Formula, Symmetry, Theory, Result
Al₅InP₃As₃, "Pm, No. 6", PET-OMAD-S (machine-learned potential), cell volume V (Z = 1) 269.0 Å³
Ni₂UO₂(PO₄)₂, "C2/m, No. 12", r2SCAN+U, cell volume V (Z = 2) 374.1 Å³; volume per atom 12.47 Å³
RhPb₂, "Fddd, No. 70", r²SCAN, cell volume V (Z = 16) 1080 Å³
Ga₆P₅As, "P3m1, No. 156", PBEsol, cell volume V 246.1 Å³; number of formula units Z 1
Na2Ta4O11, R-3c, r²SCAN, cell volume V (hexagonal axes) 1226 Å³; number of formula units Z 6
Tl3TmU5O18, P-1, r²SCAN, cell volume V 457.1 Å³; number of atoms in the cell 27
ordered TiSi₀.₅Ge₀.₅, "Amm2, No. 38", r²SCAN, cell volume V 122.6 Å³; number of atoms in the cell 8; volume per atom 15.33 Å³
NiCoMoS₄, "Pm, No. 6", r2SCAN+rVV10, cell volume V (Z = 2) 223.4 Å³